At the r2SCAN level, K2Pd3NpS6 [Fmmm] shows a band centre from the valence band top (filled shells, Np 5f) of -0.70 eV, an electrons per atom (filled shells, S 3p) of 4.6 and a band centre from the valence band top (filled shells, S 3p) of -2.54 eV.
At the r2SCAN+rVV10 level, LaScSe3 [No. 63] (spin polarization neglected) shows a density of 5.58 g/cm³ and a cohesive energy of 5.49 eV/atom.
According to SOGGA11, Hf2WNi4Ge4 [Immm] has a density of states within about 0.4 eV of the Fermi level of 0.597 states/eV per atom.
According to PET-OMAD-S (machine-learned potential), BaPbSSe [No. 160] has a lowest optical phonon at the zone centre (negative if imaginary) of 44.85 cm⁻¹.
At the r2SCAN level, CGaTaV [No. 164] shows a resistivity times mean free path along worst axis of 32.3 ×10⁻¹⁶ Ω m².
At the PET-MAD-S 1.6 (machine-learned potential) level, Cu2CdGeSSe3 [Cm] (at 1 GPa) shows a lowest optical phonon at the zone centre (negative if imaginary) of 45.94 cm⁻¹.
At the r2SCAN level, Ir2La3Sn7 [No. 65] shows a calculated band gap of 0.00 eV.
According to HSE06, tungsten dioxide [No. 194] has a calculated least direct gap of 2.35 eV and a calculated band gap with spin-orbit coupling of 1.66 eV.